DFT results

crystal, symmetry, case, method, remark, solution energy referenced to the solute chemical potential at saturation [eV], misfit volume ΔV [Å³ per solute atom]
orthorhombic LaRhSn2, "Cmcm, No. 63", Ba as a dilute alloying solute, r2SCAN meta-GGA, it replaces La, 0.19, 7.4